Calculated properties

crystal; space group; functional; unit cell volume (24 atoms) [Å³]
Cs3SbCl2F6; C2/m, No. 12; r2SCAN; 711.8